{"compound": "B2NP", "space_group": "P-4m2", "method": "PBE+D3(BJ)", "unit cell volume [Å³]": 34.41, "number of formula units Z": 1}
{"compound": "sphalerite-type CdTe", "method": "AFQMC", "unit cell volume (Z = 4) [Å³]": 275.2}